When a-Ni61Ta29Si10 is calculated with r2SCAN (remark: a learned potential made the glass; this method failed its lab check), the κ_tot(300 K) is 4.68 W/(m·K), the 300 K electronic heat conductivity λe is 4.11 W/(m·K) and the lattice thermal conductivity κL at 300 K is 0.57 W/(m·K).